DFT results

r2SCAN meta-GGA predicts that LaAl₂Ge₂ in P-3m1, trigonal (remark: without LO-TO splitting) has a highest-frequency Γ mode without LO–TO splitting of 291 cm-1. r2SCAN meta-GGA predicts that ordered SrSi₁.₅Ge₀.₅O₅ in P-1, triclinic (remark: without LO-TO splitting) has a highest-frequency Γ mode without LO–TO splitting of 972 cm-1.